Simulation summary

DFT (r2SCAN) run on Tl2CuInF6 (space group Fm-3m, No. 225) finished: m*_DOS (electrons) = 1.7 m_e, effective density of states at the conduction band edge at room temperature = 5.7e+19 cm^-3, energy separation between the two lowest conduction bands = 0.97 eV, hole effective mass m_h* = 6.0 m_e, DOS effective mass m*_DOS (holes) = 20 m_e, valence-band effective DOS at room temperature = 2.2e+21 cm^-3
r2SCAN+rVV10 run on fcc Rh(111)/hexagonal Zr(0001) stack finished: separation work = 5.60 J/m^2, minimum atom–atom distance between film and substrate = 2.42 Å, work function of Rh minus that of Zr = 0.83 eV
DFT (PBEsol) run on Mg2Zn3Se4Te (space group Imm2, No. 44), at 4 GPa finished: low-frequency dielectric constant = 9
r2SCAN+U run on Li8CoO6 (space group P63cm, No. 185) finished: m_h* (ab plane) = 4.6 m_e, hole mass parallel to the c-axis = 9.4 m_e
r2SCAN+U run on Li4CoPtO6 (space group C2, No. 5) finished: 3d-projected electron count per Co site in the occupied bands = 6.9, Co 3d-band center vs. VBM (occupied states) = -4.03 eV, 5d-projected electron count per Pt site in the occupied bands = 7.6, Pt 5d-band center vs. VBM (occupied states) = -3.81 eV, 2p-projected electron count per O site in the occupied bands = 5.1, O 2p-band center vs. VBM (occupied states) = -3.35 eV
r2SCAN + SOC run on platinum(II) sulfate (PtSO4) (space group P42/m, No. 84), mobile electrons (remark: The electrons are so heavy that they may hop rather than move in bands, which the calculation assumes) finished: Seebeck coefficient at room temperature and a carrier concentration of 1e+18 cm⁻³ = -753 uV/K, Seebeck coefficient at room temperature and a carrier concentration of 1e+19 cm⁻³ = -555 uV/K, Seebeck coefficient at room temperature and a carrier concentration of 1e+20 cm⁻³ = -358 uV/K, Seebeck coefficient at room temperature and a carrier concentration of 1e+21 cm⁻³ = -169 uV/K
SevenNet-0 (machine-learned potential) run on La2YIn3S6 (space group C2/m, No. 12) finished: shear modulus (VRH average) = 17.29 GPa, E_VRH = 45.80 GPa, isotropic Poisson ratio (VRH) = 0.324, polycrystalline longitudinal sound velocity = 3.835 km s⁻¹, isotropic aggregate V_S = 1.955 km s⁻¹, Θ_D (elastic) = 215.7 K
hybrid DFT (HSE06) run on NdAgPb (space group P63mc, No. 186), mobile electrons finished: Seebeck coefficient at 600 K and a carrier concentration of 1e+18 cm⁻³ = -26 uV/K, Seebeck coefficient at 600 K and a carrier concentration of 1e+19 cm⁻³ = -26 uV/K, Seebeck coefficient at 600 K and a carrier concentration of 1e+20 cm⁻³ = -28 uV/K, Seebeck coefficient at 600 K and a carrier concentration of 1e+21 cm⁻³ = -31 uV/K
DFT (r2SCAN) run on Sr2ZnSeO6 (space group P63/mmc) finished: atomic volume = 13 Å³/atom
DFT (r2SCAN) run on Na4P2O7 (space group P212121, No. 19) finished: pressure coefficient of the band gap dE_g/dP = 76.2 meV/GPa, calculated band gap volume deformation potential = -3.78 eV, calculated change in the smallest direct energy gap per unit volumetric strain = -3.57 eV, hydrostatic bulk modulus = 49.6 GPa
DFT (r2SCAN) run on Sr2InTeO6 (space group P21/c) finished: d_NN(Te–O) = 2.03 Å, d_NN(In–O) = 2.17 Å, d_NN(Sr–O) = 2.53 Å
DFT (r2SCAN) run on Zr6PdAs2 (space group P-62m, No. 189) finished: d_NN(Zr–Pd) = 2.68 Å, d_NN(Zr–As) = 2.85 Å
DFT (r2SCAN) run on BaCuMgF7 (space group P21/c), at 300 K finished: third-order force as a percentage of the second-order force for classical thermal displacements = 19, percentage contribution of four-phonon processes to the scattering of heat-carrying phonons = 6, wave-like tunneling share of κ_L in percent = 19
DFT (r2SCAN) run on Mg11Cu4In9 (space group Cmmm, No. 65) finished: 3d-projected electron count per Cu site in the occupied bands = 9.8, DOS-weighted average of E − E_F over occupied Cu 3d states = -3.43 eV, 5s-projected electron count per In site in the occupied bands = 1.5, DOS-weighted average of E − E_F over occupied In 5s states = -5.59 eV, 5p-projected electron count per In site in the occupied bands = 2.9, DOS-weighted average of E − E_F over occupied In 5p states = -3.00 eV
r2SCAN+rVV10 run on NaEu4S5 (space group I4/m, No. 87) finished: average Bader charge of Na = 0.86 e, average Bader charge of Eu = 1.58 e, average Bader charge of S = -1.44 e
r2SCAN+U run on PdCr2O6 (space group Pnnm, No. 58) finished: principal EFG component V_zz at the Cr site = -5.28 ×10²¹ V/m², electric field gradient asymmetry η at the chromium nucleus = 0.86, magnitude of C_Q(Cr) = 19.2 MHz, frequency of the uppermost Cr NQR line = 10.7 MHz